MgScRhO4 in Imma
functional: r2SCAN
density-of-states mass of conduction electrons: 0.69 mₑ
conduction band effective density of states Nc at 300 K: 1.4e+19 per cm³
energy separation to the next conduction band: 0.53 eV
hole effective mass mh*: 1.9 mₑ
valence-band density-of-states effective mass: 1.8 mₑ
effective valence band density of states (300 K): 6.3e+19 per cm³

lithium pyrophosphate in P-1, at 600 K
functional: r2SCAN
phonon frequency below which 50% of the heat is carried: 59 cm-1
phonon frequency below which 90% of the heat is carried: 170 cm-1

MgPbP2 in I-42d, +2.4% uniaxial strain along [001]
functional: GAM
V/N: 27.1 Å^3/atom

RaCuCmS3 in Cmcm
functional: r2SCAN+rVV10 shifted to the HSE06 gap
refractive index na at 589 nm: 2.66
RI at 589 nm (along b): 2.54
refractive index along the c axis at 589 nm: 2.68